Simulation summary

formula & symmetry & method & result \\
\hline
O4 Se1 Tl1 & R32, rhombohedral & DFT-r2SCAN & electron effective mass in the ab plane 0.72 mₑ; electron effective mass me* along the c direction 0.89 mₑ \\
NaTmMgCl6 & P-31c & r2SCAN+rVV10 & electron effective mass in the ab plane 1.8 mₑ; electron effective mass me* along the c direction 18 mₑ \\
Mn3WO6 & R-3 & r2SCAN+U & electron effective mass in the ab plane 2.0 mₑ; electron effective mass me* along the c direction 1.1 mₑ \\
Ga2 O4 Sr1 & P2₁/c, monoclinic & DFT-r2SCAN & effective mass of electrons along the crystallographic b axis 0.37 mₑ; electron effective mass perpendicular to the ab plane 0.37 mₑ; electron effective mass me* along the a direction 0.40 mₑ \\
La6RhO12 & R-3 & DFT-r2SCAN & electron effective mass in the ab plane 10 mₑ; electron effective mass me* along the c direction 4.7 mₑ \\
Ag1 Bi1 F6 Zn1 & P3̄1c, trigonal & DFT-r2SCAN & electron effective mass in the ab plane 0.88 mₑ; electron effective mass me* along the c direction 1.8 mₑ \\
Na1 Np1 Rb2 Se4 & P2/m, monoclinic & r2SCAN+rVV10 & effective mass of electrons along the crystallographic b axis 1.8 mₑ; electron effective mass at 8° from the c axis 37 mₑ \\
C12H11IO & P-1 & r2SCAN+rVV10 & me* at 28° from [111] 1.2 mₑ; me* at 2° from [11̄1̄] 1.7 mₑ; me* at 11° from [011̄] 8.3 mₑ \\
Cl1 Na1 O2 Te1 & P2₁/m, monoclinic & DFT-r2SCAN & effective mass of electrons along the crystallographic b axis 0.31 mₑ; me* at 3° from [101̄] 1.2 mₑ; me* at 15° from [101] 3.6 mₑ \\
K2EuWO4(PO4) & Ibca & DFT-r2SCAN & electron effective mass me* along the a direction 26 mₑ; effective mass of electrons along the crystallographic b axis 44 mₑ \\
As1 Ga3 Se3 & Cm, monoclinic & r2SCAN+rVV10 & effective mass of electrons along the crystallographic b axis 0.11 mₑ; electron effective mass at 2° from the c axis 0.12 mₑ; electron mass in a direction 2° away from the perpendicular to the b–c plane 0.22 mₑ \\
Gd1 In1 O4 Rb2 & P3̄m1, trigonal & DFT-r2SCAN & electron effective mass in the ab plane 0.37 mₑ; electron effective mass me* along the c direction 1.7 mₑ \\